First-principles data

Calculations on CoAl (R-3m) with r2SCAN meta-GGA yield a unit cell volume (hexagonal axes, Z = 3) of 67.36 Å³.